DFT results

Compound & Space group & System & Theory & Remark & Result \\
\hline
ilmenite CdTiO$_{3}$ & - & mobile holes (h⁺) & HSE06 + spin-orbit coupling & - & thermopower at 600 K for a doping level of 1e+18 cm⁻³ 837 μV/K; thermopower at 600 K for a doping level of 1e+19 cm⁻³ 639 μV/K; thermopower at 600 K for a doping level of 1e+20 cm⁻³ 441 μV/K; thermopower at 600 K for a doping level of 1e+21 cm⁻³ 243 μV/K \\
LuNbO4 & P2/c & electrons & HSE06 + spin-orbit coupling & - & thermopower at 600 K for a doping level of 1e+18 cm⁻³ -764 μV/K; thermopower at 600 K for a doping level of 1e+19 cm⁻³ -566 μV/K; thermopower at 600 K for a doping level of 1e+20 cm⁻³ -368 μV/K; thermopower at 600 K for a doping level of 1e+21 cm⁻³ -179 μV/K \\
BeZnGe2As4 & I-4 & electrons & HSE06 + spin-orbit coupling & - & thermopower at 600 K for a doping level of 1e+18 cm⁻³ -508 μV/K; thermopower at 600 K for a doping level of 1e+19 cm⁻³ -318 μV/K; thermopower at 600 K for a doping level of 1e+20 cm⁻³ -174 μV/K; thermopower at 600 K for a doping level of 1e+21 cm⁻³ -94 μV/K \\
Bi$_{2}$ZnF$_{8}$ & C2/m, no. 12 & mobile holes (h⁺) & r2SCAN + spin-orbit coupling & - & thermopower at 600 K for a doping level of 1e+18 cm⁻³ 730 μV/K; thermopower at 600 K for a doping level of 1e+19 cm⁻³ 532 μV/K; thermopower at 600 K for a doping level of 1e+20 cm⁻³ 336 μV/K; thermopower at 600 K for a doping level of 1e+21 cm⁻³ 156 μV/K \\
Tl$_{2}$P$_{2}$S$_{6}$ & Immm, no. 71 & mobile holes (h⁺) & r2SCAN + spin-orbit coupling & - & thermopower at 600 K for a doping level of 1e+18 cm⁻³ 736 μV/K; thermopower at 600 K for a doping level of 1e+19 cm⁻³ 538 μV/K; thermopower at 600 K for a doping level of 1e+20 cm⁻³ 340 μV/K; thermopower at 600 K for a doping level of 1e+21 cm⁻³ 147 μV/K \\
Ag$_{2}$Cr$_{2}$O$_{7}$ & P$\bar{1}$, no. 2 & electrons in the conduction band & HSE06 + spin-orbit coupling & - & thermopower at 600 K for a doping level of 1e+18 cm⁻³ -776 μV/K; thermopower at 600 K for a doping level of 1e+19 cm⁻³ -578 μV/K; thermopower at 600 K for a doping level of 1e+20 cm⁻³ -379 μV/K; thermopower at 600 K for a doping level of 1e+21 cm⁻³ -181 μV/K \\
Cu2HfSe3 & C2/m & holes & r2SCAN + spin-orbit coupling & The undoped crystal's own electrons and holes change the coefficient by 10 μV/K or more up to 10¹⁸ per cm³ at 600 K and up to 10¹⁹ at 900 K, and the second set's often at heavier doping and lower temperature too. Those values, of which some even have their sign reversed, hang on the gap, and on giving electrons and holes the same relaxation time. r2SCAN usually makes a gap too narrow & thermopower at 600 K for a doping level of 1e+18 cm⁻³ 624 μV/K; thermopower at 600 K for a doping level of 1e+19 cm⁻³ 469 μV/K; thermopower at 600 K for a doping level of 1e+20 cm⁻³ 280 μV/K; thermopower at 600 K for a doping level of 1e+21 cm⁻³ 123 μV/K \\
Ba3SbBO3 & P63/mmc & holes & HSE06 + spin-orbit coupling & - & thermopower at 600 K for a doping level of 1e+18 cm⁻³ 692 μV/K; thermopower at 600 K for a doping level of 1e+19 cm⁻³ 494 μV/K; thermopower at 600 K for a doping level of 1e+20 cm⁻³ 295 μV/K; thermopower at 600 K for a doping level of 1e+21 cm⁻³ 94 μV/K \\
AlTaO4 & Pbcn & electrons & r2SCAN + spin-orbit coupling & - & thermopower at 600 K for a doping level of 1e+18 cm⁻³ -696 μV/K; thermopower at 600 K for a doping level of 1e+19 cm⁻³ -498 μV/K; thermopower at 600 K for a doping level of 1e+20 cm⁻³ -301 μV/K; thermopower at 600 K for a doping level of 1e+21 cm⁻³ -115 μV/K \\
TmBi2O4I & P4/mmm & electrons & r2SCAN + spin-orbit coupling & - & thermopower at 600 K for a doping level of 1e+18 cm⁻³ -420 μV/K; thermopower at 600 K for a doping level of 1e+19 cm⁻³ -228 μV/K; thermopower at 600 K for a doping level of 1e+20 cm⁻³ -79 μV/K \\
Tl2PbMo2O8 & R-3m & holes & r2SCAN + spin-orbit coupling & - & thermopower at 600 K for a doping level of 1e+18 cm⁻³ 790 μV/K; thermopower at 600 K for a doping level of 1e+19 cm⁻³ 591 μV/K; thermopower at 600 K for a doping level of 1e+20 cm⁻³ 393 μV/K; thermopower at 600 K for a doping level of 1e+21 cm⁻³ 194 μV/K \\
CuP$_{2}$ & P2$_{1}$/c, no. 14 & electrons in the conduction band & r2SCAN + spin-orbit coupling & The undoped crystal's own electrons and holes change the coefficient by 10 μV/K or more up to 10¹⁸ per cm³ at 900 K, and the second set's often at heavier doping and lower temperature too. Those values hang on the gap, and on giving electrons and holes the same relaxation time. r2SCAN usually makes a gap too narrow. HSE06 gives these bands a gap of 1.52 eV & thermopower at 600 K for a doping level of 1e+18 cm⁻³ -630 μV/K; thermopower at 600 K for a doping level of 1e+19 cm⁻³ -432 μV/K; thermopower at 600 K for a doping level of 1e+20 cm⁻³ -240 μV/K; thermopower at 600 K for a doping level of 1e+21 cm⁻³ -109 μV/K \\
Zn$_{2}$BeO$_{3}$ & Imm2, no. 44 & mobile holes (h⁺) & r2SCAN + spin-orbit coupling & - & thermopower at 600 K for a doping level of 1e+18 cm⁻³ 700 μV/K; thermopower at 600 K for a doping level of 1e+19 cm⁻³ 502 μV/K; thermopower at 600 K for a doping level of 1e+20 cm⁻³ 307 μV/K; thermopower at 600 K for a doping level of 1e+21 cm⁻³ 136 μV/K \\
antiperovskite Ba$_{3}$SnO & - & mobile holes (h⁺) & HSE06 + spin-orbit coupling & - & thermopower at 600 K for a doping level of 1e+18 cm⁻³ 24 μV/K; thermopower at 600 K for a doping level of 1e+19 cm⁻³ 57 μV/K; thermopower at 600 K for a doping level of 1e+20 cm⁻³ 92 μV/K; thermopower at 600 K for a doping level of 1e+21 cm⁻³ 56 μV/K \\
β-CuI & P$\bar{3}$m1, no. 164 & mobile holes (h⁺) & HSE06 + spin-orbit coupling & - & thermopower at 600 K for a doping level of 1e+18 cm⁻³ 558 μV/K; thermopower at 600 K for a doping level of 1e+19 cm⁻³ 362 μV/K; thermopower at 600 K for a doping level of 1e+20 cm⁻³ 184 μV/K; thermopower at 600 K for a doping level of 1e+21 cm⁻³ 81 μV/K \\
Sr$_{3}$SeS$_{2}$ & Immm, no. 71 & electrons in the conduction band & r2SCAN + spin-orbit coupling & - & thermopower at 600 K for a doping level of 1e+18 cm⁻³ -584 μV/K; thermopower at 600 K for a doping level of 1e+19 cm⁻³ -387 μV/K; thermopower at 600 K for a doping level of 1e+20 cm⁻³ -198 μV/K; thermopower at 600 K for a doping level of 1e+21 cm⁻³ -60 μV/K \\
LiCl·H$_{2}$O & Cmcm, no. 63 & mobile holes (h⁺) & HSE06 + spin-orbit coupling & - & thermopower at 600 K for a doping level of 1e+18 cm⁻³ 834 μV/K; thermopower at 600 K for a doping level of 1e+19 cm⁻³ 636 μV/K; thermopower at 600 K for a doping level of 1e+20 cm⁻³ 438 μV/K; thermopower at 600 K for a doping level of 1e+21 cm⁻³ 244 μV/K \\
Sm$_{3}$AuO$_{6}$ & P$\bar{1}$, no. 2 & mobile holes (h⁺) & HSE06 & - & thermopower at 600 K for a doping level of 1e+18 cm⁻³ 753 μV/K; thermopower at 600 K for a doping level of 1e+19 cm⁻³ 555 μV/K; thermopower at 600 K for a doping level of 1e+20 cm⁻³ 359 μV/K; thermopower at 600 K for a doping level of 1e+21 cm⁻³ 178 μV/K \\
BaMg$_{2}$Si$_{2}$O$_{7}$ & C2/c, no. 15 & mobile holes (h⁺) & HSE06 + spin-orbit coupling & The holes are so heavy that they may hop rather than move in bands, which the calculation assumes & thermopower at 600 K for a doping level of 1e+18 cm⁻³ 794 μV/K; thermopower at 600 K for a doping level of 1e+19 cm⁻³ 596 μV/K; thermopower at 600 K for a doping level of 1e+20 cm⁻³ 398 μV/K; thermopower at 600 K for a doping level of 1e+21 cm⁻³ 203 μV/K \\
SrS$_{3}$ & Aea2, no. 41 & mobile holes (h⁺) & HSE06 + spin-orbit coupling & - & thermopower at 600 K for a doping level of 1e+18 cm⁻³ 543 μV/K; thermopower at 600 K for a doping level of 1e+19 cm⁻³ 346 μV/K; thermopower at 600 K for a doping level of 1e+20 cm⁻³ 163 μV/K; thermopower at 600 K for a doping level of 1e+21 cm⁻³ 49 μV/K \\
alpha-NaAlH$_{4}$ & - & electrons in the conduction band & r2SCAN + spin-orbit coupling & - & thermopower at 600 K for a doping level of 1e+18 cm⁻³ -631 μV/K; thermopower at 600 K for a doping level of 1e+19 cm⁻³ -435 μV/K; thermopower at 600 K for a doping level of 1e+20 cm⁻³ -256 μV/K; thermopower at 600 K for a doping level of 1e+21 cm⁻³ -134 μV/K \\
AgI & F$\bar{4}$3m, no. 216 & mobile holes (h⁺) & r2SCAN + spin-orbit coupling & - & thermopower at 600 K for a doping level of 1e+18 cm⁻³ 605 μV/K; thermopower at 600 K for a doping level of 1e+19 cm⁻³ 407 μV/K; thermopower at 600 K for a doping level of 1e+20 cm⁻³ 217 μV/K; thermopower at 600 K for a doping level of 1e+21 cm⁻³ 78 μV/K \\
BaNb$_{2}$V$_{2}$O$_{11}$ & R$\bar{3}$m, no. 166 & electrons in the conduction band & r2SCAN + spin-orbit coupling & - & thermopower at 600 K for a doping level of 1e+18 cm⁻³ -661 μV/K; thermopower at 600 K for a doping level of 1e+19 cm⁻³ -464 μV/K; thermopower at 600 K for a doping level of 1e+20 cm⁻³ -277 μV/K; thermopower at 600 K for a doping level of 1e+21 cm⁻³ -130 μV/K \\
CaSnSiO$_{5}$ & C2/c, no. 15 & mobile holes (h⁺) & HSE06 + spin-orbit coupling & - & thermopower at 600 K for a doping level of 1e+18 cm⁻³ 754 μV/K; thermopower at 600 K for a doping level of 1e+19 cm⁻³ 556 μV/K; thermopower at 600 K for a doping level of 1e+20 cm⁻³ 357 μV/K; thermopower at 600 K for a doping level of 1e+21 cm⁻³ 160 μV/K \\